Computed values

* BaPdPtSb2 in I4/mmm, no. 139, Sb-121 Mossbauer data: r²SCAN+rVV10 average isomer shift relative to InSb 0.44 mm/s